[hybrid DFT (HSE06)] Sc2SeS2 (space group Immm), point defect N_Se (remark: further charges may be stable): (0/-1) CTL above the VBM = 0.35 eV, (0/-1) CTL below the CBM = 1.78 eV
[DFT (r2SCAN)] CoPSe (space group Pca2_1): effective mass of electrons = 1.60 m_e
[DFT (r2SCAN)] SrAgGe (space group P-6m2): CIELAB lightness L* = 74, CIELAB red-green coordinate a* = 5, b* = 0.00, CIELAB chroma C* = 5
[DD-RSH-CAM] Ca2B6O11 (space group P21/c), Si on B's site, site 4e at 0.01 0.25 0.99: (+1/-1) CTL above the VBM = 7.05 eV, (+1/-1) CTL below the CBM = 2.90 eV
[r2SCAN+rVV10 with HSE06 band edges] Ba2Ge2Te5 (space group Pna21), As on Te's site, site 4a at 0.06 0.68 0.95: zero-phonon line energy E_ZPL for capture of an electron by the defect with charge 0 = 0.93 eV, Franck–Condon shift for electron capture at charge 0 = 0.12 eV, photoluminescence peak energy for radiative recombination of a conduction-band electron with the defect in charge state 0 = 0.81 eV, emission bandwidth at 300 K for electron capture by a center of charge 0 = 0.19 eV
[DFT (r2SCAN)] La2PtCuAu (space group P21/m): Drude plasma energy ħΩ_p = 2.94 eV, root-mean-square Fermi velocity = 3.56 ×10⁵ m/s, resistivity–mean free path product (ρλ) = 22.4 ×10⁻¹⁶ Ω m², ω_p,min = 2.35 eV, ħω_p (max) = 3.32 eV, ρλ product along the best axis = 18.2 ×10⁻¹⁶ Ω m²
[MS0] HfNbAu (space group P4/nmm), (100) surface, 3.4 Å film: calculated VBM–CBM gap = 0.00 eV
[hybrid DFT (HSE06)] Cu2AuAsS4 (space group I-42m): calculated VBM–CBM gap = 0.75 eV